With LDA, we obtain for tetragonal ordered Zr$_4$Al$_{0.5}$In$_{0.5}$ (P4/m, no. 83) (remark: doubtful: it includes the strain energy of another functional's geometry) a ΔE$_{mix}$ vs. I4/m Zr$_4$Al and I4/m Zr$_4$In of -7.100 meV/atom.